Simulation summary

NiPtGe2 (P21/m), (011) surface
functional: DFT-r2SCAN
remark: on (011), O next to Ge, H to Ni and Pt
r2SCAN dissociative adsorption energy of H2O (adjacent fragments): -0.57 eV